Simulation summary

LaCo2Al [R-3m], on the lattice of LaPd2Al by HSE06 => lowest zone-center optical phonon frequency (negative if imaginary) 72.73 cm-1
PrSF [P4/nmm] by HSE06 => total magnetic moment per atom 0.67 Bohr magnetons per atom
In3SbSe2 [I4/mmm], (211) surface by r2SCAN+rVV10 => WF 4.40 eV
LiCa4F10 [C2/m] by HSE06 => max abs(m) in F atomic spheres 0.48 μB
Sr4TiRuO8 [Cmmm] by HSE06 => calculated energy band gap 1.62 eV
MoCrGaC [P-6m2] by r2SCAN => ρλ figure of merit along the worst transport axis 50.1 ×10⁻¹⁶ Ω m², current spin polarization -21 %
HgPbP14 [Pnma] by r2SCAN shifted to the HSE06 gap => calculated absorption edge offset above Eg 0.20 eV, direct absorption onset at α = 10 μm⁻¹ 2.55 eV, direct-transition absorption coefficient α(589 nm) 0.17 per μm, photovoltaic efficiency limit of a 0.5 μm film from direct optical transitions 16.6 %
CaFeO2Cl [C2/m] by HSE06 => calculated minimum direct band gap 3.76 eV
CaYTiPt2 [I-4m2] by HSE06 => calculated energy band gap 0.00 eV
CaGa2As2 [P63/mmc] by r2SCAN => B/G ratio 1.37, speed of longitudinal sound waves 5.07 km/s, transverse elastic wave velocity vt 3.08 km/s, Debye sound velocity vD 3.41 km/s, Debye temperature (ΘD) 357 K, κ_min 0.78 W/m·K
La2Ni2O7 [Fd-3m] by r2SCAN+U => ρ 6.25 g/cm^3, total density of states (TDOS) at EF 0.114 per eV per atom
Ni3Rh4Si [I4/mmm] by r2SCAN => width of the hyperbolic region 0.00 eV, average imaginary part of the interband relative permittivity (800–2500 nm) 66
NbSnPt2S8 [P2/m] by r2SCAN+rVV10 => average volume per atom 20.3 Å³/atom
Sc4RhInGa2 [R-3m], (11-20) slab, t_film = 7.1 Å by r2SCAN+rVV10+SOC (remark: doubtful: it includes the strain energy of another functional's geometry) => specific surface energy 1.35 J/m2
Ca2SnS4 [C2/m], (110) surface by r2SCAN+rVV10 (remark: perhaps lowered by a distortion) => specific surface energy 0.19 J/m2
P63mc InN(11-20) on F-43m GaAs(110) by r2SCAN+rVV10 with dielectric-dependent hybrid r2SCAN band edges (remark: this method missed its lab check) => valence band lineup (InN measured from GaAs) -0.87 eV, conduction band lineup (InN measured from GaAs) -1.46 eV [experiment: the interface of InN with GaAs: valence band offset = 0.94 eV (in size, (111) face, InN on GaAs(111), type II, photoemission), conduction band offset = 1.66 eV (in size, (111) face, InN on GaAs(111), type II, photoemission)]